HSE03 gives Ir₂HfSc (Cmmm) a volume of the conventional unit cell of 136.5 Å³, a number of formula units Z of 2 and a volume per atom of 17.06 Å³.
DFT-r2SCAN predicts that iron(I) hydride (F4̄3m) has a cell volume (8 atoms) of 59.92 Å³.
DFT (LDA) gives GaNaS₂ (I4̄2d) a unit cell volume (16 atoms) of 349.7 Å³.
MACE-MPA-0+D3(BJ) (machine-learned potential) predicts that Mg₃Cd₃S₅Te (P3m1) has a cell volume V of 302.2 Å³ and a number of formula units Z of 1.
DFT (LDA) predicts that Mg3CdO4 (Pm-3m) has a unit-cell volume of 81.76 Å³, a number of atoms in the cell of 8 and a volume per atom of 10.22 Å³.
DFT-PBE predicts that ZrAl₂K₂O₆ (R3̄m) has a conventional cell volume (hexagonal axes, Z = 3) of 529.4 Å³.
DFT (LDA) predicts that AlNaS₂ (I4̄2d) has a unit cell volume (Z = 4) of 341.2 Å³.
DFT-r2SCAN predicts that In₂CuAuSe₂Te₂ (C2) has a unit cell volume (16 atoms) of 461.8 Å³ and a volume per atom of 28.86 Å³.
DFT-PBEsol predicts that InCuNiZr (F4̄3m) has a conventional cell volume of 248.1 Å³ and a number of atoms in the cell of 16.
DFT-r2SCAN gives In₄Au₄TeSe₇ (Pm) a conventional cell volume of 475.3 Å³, a number of formula units Z of 1 and a volume per atom of 29.71 Å³.
r2SCAN+rVV10 predicts that Ca2Ga2Al2Se3S5 (P1) has a cell volume V of 332.1 Å³ and a number of atoms in the cell of 14.
DFT-r2SCAN predicts that Al₂AuHf₂ (P4/mbm) has a unit cell volume of 182.4 Å³ and a number of atoms in the cell of 10.
BEEF-vdW gives GaCu₂Pt₃ (P2/m) a unit cell volume of 86.69 Å³ and a number of atoms in the cell of 6.
PET-OMAD-S (machine-learned potential) predicts that Tl₂BaTe₄ (Cccm) has a cell volume (28 atoms) of 1039 Å³ and a volume per atom of 37.09 Å³.
PET-OMat-S (machine-learned potential) gives HfMn6Sn6 (P6/mmm) a unit-cell volume (Z = 1) of 227.9 Å³.
DFT-r2SCAN predicts that Mo₂ZrTaP₄ (Pmm2) has a unit cell volume of 126.0 Å³, a number of atoms in the cell of 8 and a volume per atom of 15.75 Å³.